Computed values

Si5Ge3Sn2 in Cm, monoclinic by GGA-PBEsol -> cell volume V 465.0 Å³, number of formula units Z 2, volume per atom 23.25 Å³